Computed values

Stillinger-Weber (force field) run on Hg2Zn8S2Te7Se [C2] finished: cell volume V = 1077 Å³, number of atoms in the cell = 40
r2SCAN+rVV10 run on TlCuHfS3 [Cmcm] finished: cell volume V (Z = 4) = 501.6 Å³
r2SCAN+SOC run on PtWZr6 [I4/mmm, tetragonal] finished: cell volume V = 331.5 Å³, number of atoms in the cell = 16
r2SCAN+rVV10 run on PaPu2S6Tl2 [C2/m, monoclinic] finished: cell volume V (Z = 2) = 640.6 Å³